Calculated properties

Nb2SnO5F [Pmm2] by G0W0 from r²SCAN → band narrowing at EF from r2SCAN to G0W0 8 %, occupied quasiparticle bandwidth from one-shot GW on r2SCAN 0.63 eV, quasiparticle residue ZF at the Fermi surface in G₀W₀ starting from r2SCAN 0.57